Calculated properties

Task: estimate the r2SCAN+rVV10 result for C14H17N3 in P-1.
Answer: electron band mass 7.50 m₀

Q: What does r2SCAN+rVV10 give for hafnium zirconium oxide (HfZr2O6) in Cm?
A: The electron band mass is 1.16 m₀.

Q: What does r²SCAN give for ThCr2Si2-type TlCo2Se2 in I4/mmm?
A: The electron band mass is 1.10 m₀.

Q: What does GGA-PBEsol give for magnesium beryllium zinc selenide (MgBe2ZnSe4) in P-42m?
A: The electron band mass is 0.21 m₀.

Q: What does r2SCAN+U give for calcium manganese oxide (CaMnO2) in Fd-3m?
A: The electron band mass is 0.39 m₀.

Q: What does GGA-PBEsol give for magnesium tetraboride in Pnma (-1.2% (100) biaxial strain)?
A: The electron band mass is 0.45 m₀.

Task: estimate the r²SCAN result for KAlO2 in Fd-3m.
Answer: electron band mass 0.46 m₀

Q: What does r2SCAN+rVV10 give for HfHSeI in R3m?
A: The electron band mass is 0.80 m₀.

Q: What does r²SCAN give for lanthanum copper cadmium arsenide (LaCuCdAs2) in P3m1?
A: The electron band mass is 0.28 m₀.

Q: What does r²SCAN give for lithium gallium fluoride (LiGaF4) in Cmmm?
A: The electron band mass is 0.64 m₀.

Q: What does r2SCAN+rVV10 give for Rb2CeAg2Se4 in C2/m?
A: The electron band mass is 26.00 m₀.

Task: estimate the r2SCAN+rVV10 result for C14H17NO2S3 in P-1.
Answer: electron band mass 18.00 m₀

Task: estimate the r2SCAN+rVV10 result for C18H15NO5 in Cc.
Answer: electron band mass 20.00 m₀

Q: What does r²SCAN give for barium strontium oxide (Ba2SrO3) in Immm?
A: The electron band mass is 0.52 m₀.

Q: What does r²SCAN give for thallium silver molybdenum oxide (TlAgMoO4) in P21/m?
A: The electron band mass is 1.20 m₀.

Task: estimate the r²SCAN result for Ca3SiN3H in C2/c.
Answer: electron band mass 1.60 m₀

Task: estimate the r2SCAN+rVV10 result for C14H16Cl2N4O4 in C2/c.
Answer: electron band mass 6.50 m₀

Q: What does r²SCAN give for sodium lithium rhodium hydride (Na2LiRhH4) in Cmcm?
A: The electron band mass is 0.35 m₀.

Q: What does r²SCAN give for Rb2CrTe3O12 in R-3m?
A: The electron band mass is 1.80 m₀.

Task: estimate the r2SCAN+rVV10 result for francium rubidium arsenide (FrRbAs3) in Fmmm.
Answer: electron band mass 0.57 m₀

Q: What does r²SCAN give for Rb4MgU3O12 in Im-3m?
A: The electron band mass is 50.00 m₀.

Q: What does GGA-PBEsol give for RbCdInI6 in P312?
A: The electron band mass is 0.53 m₀.

Task: estimate the HSE result for calcium zinc oxide (CaZn2O3) in Immm (lattice parameters set to SrZn2O3 values).
Answer: electron band mass 0.29 m₀

Task: estimate the r2SCAN+U result for ZnNiTiO(PO4)2 in Pnma.
Answer: electron band mass 8.10 m₀